First-principles data

monoclinic Cr₂F₅ (space group C2/c) by r2SCAN+U -> me* 2.00 m0